Simulation summary

Crystal & Symmetry & Theory & Remark & Result \\
\hline
monoclinic Ag$_{4}$CuNiAl$_{2}$Te$_{8}$ & C2 & PBEsol & - & volume of the conventional unit cell 898.6 Å³; number of atoms in the cell 32; volume per atom 28.08 Å³ \\
trigonal K$_{4}$NiPdC$_{4}$ & P$\bar{3}$m1 & r2SCAN+rVV10 & - & cell volume V 226.0 Å³; number of formula units Z 1; volume per atom 22.60 Å³ \\
monoclinic RbBeAs & C2/m & HSE06 & - & unit cell volume (Z = 4) 320.4 Å³ \\
tetragonal ordered Mg$_{0.5}$Hg$_{0.5}$Se & P$\bar{4}$m2 & r2SCAN+rVV10 & - & volume of the conventional unit cell 109.8 Å³; number of atoms in the cell 4 \\
tetragonal MoGeSi & P4/mmm & r2SCAN & - & volume of the conventional unit cell 85.12 Å³; number of formula units Z 2 \\
tetragonal CeIrCoSi$_{2}$ & I$\bar{4}$m2 & PBEsol & - & unit cell volume 156.5 Å³; number of formula units Z 2; volume per atom 15.65 Å³ \\
Zr2Ru5InSi2 & P4/mbm & r2SCAN & - & volume of the unit cell (Z = 2) 312.6 Å³; volume per atom 15.63 Å³ \\
Mn2Rh5Cu & I4/mmm & PBEsol & not the ground state & cell volume (16 atoms) 208.4 Å³; volume per atom 13.02 Å³ \\
orthorhombic Zr$_{3}$TaSi$_{8}$ & C222 & r2SCAN & - & unit cell volume 382.9 Å³; number of atoms in the cell 24 \\
orthorhombic Co$_{4}$GeB & Pnma & r2SCAN & - & conventional cell volume (24 atoms) 246.5 Å³ \\
B1 MgTe & - & r2SCAN & - & conventional cell volume 210.0 Å³; number of atoms in the cell 8; volume per atom 26.25 Å³ \\
PbSnO3 & R-3 & PET-MAD-S 1.6 (machine-learned potential) & doubtful: it relaxed to a cell whose proportions differ from the given one's by over 8% & conventional cell volume (hexagonal axes, 30 atoms) 523.9 Å³ \\
monoclinic TlCu$_{2}$VS$_{4}$ & P2 & r2SCAN & - & unit cell volume 192.3 Å³; number of atoms in the cell 8 \\
orthorhombic Sr$_{3}$Pd$_{2}$O$_{5}$ & Immm & r2SCAN & - & volume of the unit cell 293.6 Å³; number of atoms in the cell 20 \\
trigonal Zr$_{2}$TiC$_{2}$ & P$\bar{3}$m1 & r2SCAN+rVV10 & - & cell volume 71.65 Å³; number of atoms in the cell 5 \\
hexagonal Hf$_{2}$N$_{2}$Se & P6$_{3}$/mmc & r2SCAN & - & cell volume V 149.3 Å³; number of atoms in the cell 10; volume per atom 14.93 Å³ \\